{"compound": "Os3P6Sb2W", "space_group": "Cm", "method": "OFR2", "remark": "doubtful: it includes the strain energy of another functional's geometry", "heat of formation [eV per atom]": 0.00}
{"compound": "intermetallic MgNi3In2", "space_group": "Cmmm", "method": "r²SCAN", "electric field gradient Vzz at Mg [×10²¹ V/m²]": -0.37, "Mg quadrupolar asymmetry parameter ηQ": 0.53, "unsigned quadrupole coupling constant (QCC) of Mg [MHz]": 1.80, "Mg NQR frequency ν_NQR (highest line) [MHz]": 0.514, "electric field gradient Vzz at In [×10²¹ V/m²]": 1.91, "In quadrupolar asymmetry parameter ηQ": 0.11}
{"compound": "CoCuO2 delafossite", "system": "at 300 K", "method": "r2SCAN+U", "grain-interior phonon thermal conductivity parallel to a at 100 nm grain size [W/m-K]": 48, "b-axis κph within one 100 nm crystallite [W/m-K]": 48, "intragrain lattice thermal conductivity along c for a grain size of 100 nm [W/m-K]": 43}
{"compound": "indium silver antimonide InAg2Sb", "space_group": "R-3m", "method": "RPA@r2SCAN", "heat of formation [eV per atom]": 0.12}
{"compound": "BiInS3", "space_group": "P21/m", "method": "r2SCAN and r2SCAN+rVV10", "optical permittivity ε_opt": 8.96, "ionic permittivity": 26.1, "optical index n": 2.99, "birefringence δ": 0.533, "R (below Eg)": 0.249, "αe [Å³ per formula unit]": 21.5}
{"compound": "rubidium niobium selenide Rb2NbSe3", "space_group": "P-1", "method": "r2SCAN+rVV10", "electric field gradient Vzz at Nb [×10²¹ V/m²]": -9.22, "Nb quadrupolar asymmetry parameter ηQ": 0.74, "unsigned quadrupole coupling constant (QCC) of Nb [MHz]": 71.4, "Nb NQR frequency ν_NQR (highest line) [MHz]": 11.3}
{"compound": "C11H13ClN2O2", "space_group": "P21", "system": "N vacancy", "method": "DD-RSH-CAM", "(1+/0) defect level above the top of the valence band [eV]": 0.15, "(1+/0) defect level below the bottom of the conduction band [eV]": 5.67, "(0/1-) defect level above the top of the valence band [eV]": 4.17, "(0/1-) defect level below the bottom of the conduction band [eV]": 1.65}
{"compound": "C26H24Cl2CoN4O8", "space_group": "P-1", "method": "r2SCAN+rVV10", "mean Bader charge on nitrogen atoms [e]": -1.34, "mean Bader charge on hydrogen atoms [e]": 0.25, "mean Bader charge on cobalt atoms [e]": 1.43, "mean Bader charge on carbon atoms [e]": 0.33, "mean Bader charge on oxygen atoms [e]": -1.26, "mean Bader charge on chlorine atoms [e]": -0.26}
{"compound": "intermetallic Y13Mg2", "space_group": "P-1", "method": "r²SCAN", "elastic constant C11 [GPa]": 69.7, "elastic constant C12 [GPa]": 25.8, "elastic constant C13 [GPa]": 20.8, "elastic constant C22 [GPa]": 77.2, "elastic constant C23 [GPa]": 20.4, "elastic constant C33 [GPa]": 77.6}
{"compound": "intermetallic Ir3Zn", "space_group": "Cmmm", "method": "PET-MAD-S 1.6 (machine-learned potential)", "lowest Γ-point phonon frequency excluding acoustic modes (imaginary reported as negative) [1/cm]": 47.40}
{"compound": "LaSc2MgPt2", "space_group": "P-3m1", "method": "r²SCAN", "spectral extent of optical hyperbolicity [eV]": 0.00, "⟨ε2^inter⟩ (800–2500 nm)": 32}
{"compound": "alpha-N5P3", "space_group": "C2/c", "system": "point defect O_N, site 8f at 0.13 0.36 0.19", "method": "r2SCAN with HSE06 band edges", "0–0 transition energy for hole capture starting from charge state -1 [eV]": 2.78, "Franck–Condon relaxation energy on hole trapping by the -1 charge state [eV]": 1.60, "average phonon energy ⟨ħω⟩ for hole trapping at a defect of charge -1 [meV]": 63, "Huang–Rhys factor (lower bound) for hole capture in the -1 charge state": 25.5, "luminescence peak if a centre of charge -1 captures a hole radiatively [eV]": 1.19}
{"compound": "HgSnBi2", "space_group": "Pmmn", "method": "r2SCAN+rVV10", "Hg–Bi nearest-neighbor distance [Å]": 3.09, "Sn–Bi nearest-neighbor distance [Å]": 3.09}
{"compound": "URh2Si2", "space_group": "I4/mmm", "method": "r²SCAN", "DOS at EF [per eV per atom]": 0.57}
{"compound": "calcium manganese indium chloride CaMnIn2Cl6", "space_group": "R-3", "method": "r2SCAN+U+rVV10 shifted to the HSE06 gap", "ordinary index no at 589 nm (E ⊥ c)": 2.02, "refractive index nc at 589 nm": 2.01}
{"compound": "K3Cu2O4", "space_group": "Cmcm", "system": "at 300 K", "method": "r²SCAN", "lattice thermal conductivity along the a axis [W/m-K]": 2.4, "LTC along the b-axis [W/m-K]": 1.6, "phonon thermal conductivity parallel to c [W/m-K]": 3.6}